crystal  space group  case  theory  remark  result  expt.
Sr2As  I4/mmm  -  r2SCAN+rVV10  -  As-site field-gradient asymmetry parameter 0.00  -
C4H9NO2Se  P-1  under an applied pressure of 1.5 GPa  r2SCAN+D3(BJ)  -  longest center-to-vertex distance in the C coordination polyhedron 1.256 Å; relative volume change -5.895 %  -
β-Li3Sb  -  (001) in-plane biaxial strain of +1%  PBE0  -  computed Eg 1.69 eV  unstrained Li3Sb (β, Fm-3m): band gap = 1.25 eV
Si2Se  Cmcm  Br on Se's site, in the growth that favours it most  r2SCAN+rVV10 with HSE06 band edges  -  charge-state +1 formation energy (EF at the VB maximum) 1.10 eV; charge-state 0 formation energy (EF at the VB maximum) 1.42 eV; charge-state -1 formation energy (EF at the VB maximum) 2.00 eV  -
Ga2K2As2O7  Imm2  -  r2SCAN meta-GGA  -  n(As 4s) per atom summed over filled states 1.3; occupied As 4s band centre relative to the VBM -6.97 eV; n(As 4p) per atom summed over filled states 1.8; occupied As 4p band centre relative to the VBM -3.68 eV; n(O 2p) per atom summed over filled states 5.0; occupied O 2p band centre relative to the VBM -2.84 eV  -
Ba4MgPu3O12  C2/m  -  r2SCAN+U  -  spontaneous magnetization 0.15 T  -
Ru2Y5O12  C2/m  -  r2SCAN and HSE06  -  frequency of the most intense IR-active phonon 322 1/cm; IR intensity of the most intense mode 2177 km/mol; combined IR intensity of all vibrational modes 17694 km/mol; maximum polar-mode LO frequency ωLO 750 1/cm  -
La8CoNi2Ir  P2/m  -  r2SCAN meta-GGA  -  spectral reflectance R(λ) at 450 nm 48 %; spectral reflectance R(λ) at 550 nm 50 %; spectral reflectance R(λ) at 633 nm 53 %; spectral reflectance R(λ) at 650 nm 53 %  -
fcc Ar  Fm-3m  -  r2SCAN+D4  doubtful  hole effective mass (harmonic mean over directions) 2.810 m_e  -
Sc3AuAl3Sn2  P-62m  -  r2SCAN meta-GGA  -  electronic density of states at the Fermi level N(EF) 0.67 per eV per atom  -
rock-salt AlN  -  (001) in-plane biaxial strain of -3.6%  r2SCAN+D3(BJ)-ATM  -  softest optical mode frequency at q = 0 (negative if unstable) 313.8 1/cm; mean clamped-ion dielectric constant 4.633; direction-averaged n(0) 2.152; ne − no 0.070  unstrained AlN (P63mc): electronic permittivity = 4.6; unstrained AlN (phase not stated): refractive index = 2.2 (single crystal, approximate, nearly constant over 400-600 nm)
ordered Zr0.2Ti0.8Ru  P4/mmm  Ru-99 Moessbauer spectrometry  r2SCAN meta-GGA  -  average isomer shift relative to Ru metal 0.01 mm/s  -
YbBr2  Pbcn  -  r2SCAN+rVV10  -  EFG Vzz (Yb) -0.81 ×10²¹ V/m²; Yb-site field-gradient asymmetry parameter 0.76; EFG Vzz (Br) -10.1 ×10²¹ V/m²; Br-site field-gradient asymmetry parameter 0.63; magnitude of CQ(Br) 75.7 MHz; highest nuclear quadrupole resonance frequency of bromine 40.2 MHz  -
PbAl12O19  P63/mmc  -  HSE06 hybrid DFT  -  clamped-ion dielectric permittivity ε(∞) 3.36; real part of the refractive index 1.83; linear birefringence 0.022; R (below Eg) 0.086; high-frequency polarizability α∞ 31.1 Å³ per formula unit  -
Zn2Pd3Zr  P4/mmm  -  r2SCAN meta-GGA  -  EFG Vzz (Zr) -5.84 ×10²¹ V/m²; Zr-site field-gradient asymmetry parameter 0.00; magnitude of CQ(Zr) 24.9 MHz; highest nuclear quadrupole resonance frequency of zirconium 7.46 MHz; EFG Vzz (Zn) -0.23 ×10²¹ V/m²; Zn-site field-gradient asymmetry parameter 0.00  -
Ru2NiSi2  Pmma  -  MACE-MPA-0 (machine-learned potential)  -  Debye temperature from elastic wave velocities 407.3 K  -
ordered Sc0.2In0.8N  I-4m2  -  PET-MAD-S 1.6 (machine-learned potential)  -  softest optical mode frequency at q = 0 (negative if unstable) 78.95 1/cm  -
Zn0.33Sn0.26In0.21Ga0.2O1.465 glass  -  -  r2SCAN+rVV10  a learned potential made the glass  high-frequency relative permittivity (ε∞) 4.14; static dielectric constant 14.1  -
BiAu2Ca2Sb  Pm  -  r2SCAN+rVV10  -  first-neighbor distance r(Au–Sb) 2.88 Å; first-neighbor distance r(Ca–Au) 2.89 Å; first-neighbor distance r(Au–Bi) 2.94 Å  -
La3N2  R-3m  -  r2SCAN meta-GGA  -  formation energy per atom -1.24 eV per atom  -
Bi2Ca2Sr  P-3m1  -  r2SCAN+rVV10  -  ⟨V_Bader⟩(Sr) 22.7 Å³; ⟨V_Bader⟩(Ca) 17.3 Å³; ⟨V_Bader⟩(Bi) 65.3 Å³  -
Lu2Ti2O7  C2/m  -1.5% uniaxial strain along [001]  PET-OMat-S (machine-learned potential)  -  ΔE vs. the undeformed cell 1.272 meV atom⁻¹; uniaxial stress (+ tensile, − compressive) -1.862 GPa  -
CsVS2O8  P-3  evaluated at temperature T = 600 K  r2SCAN+U  -  median group velocity of heat-carrying phonons along the direction of lowest thermal conductivity 1.8 km/s  -
TiMn3Ba4O12  R-3m  evaluated at temperature T = 600 K  r2SCAN+U  -  lattice contribution to the thermal conductivity 2.9 W m⁻¹ K⁻¹; lattice thermal conductivity κ_pure of isotopically pure material 2.9 W m⁻¹ K⁻¹; lattice thermal conductivity at a crystallite size of 100 nm 2.4 W m⁻¹ K⁻¹; lattice thermal diffusivity (D_lat) 0.96 mm²/s; isochoric volumetric heat capacity 3.01 MJ/(m³ K); heat-capacity-weighted anharmonic linewidth-to-frequency ratio in percent 4.3  -